[r2SCAN+D3] LiBa4Ga5Se12 (P-421c): cell volume V (Z = 2) = 1209 Å³, volume per atom = 27.47 Å³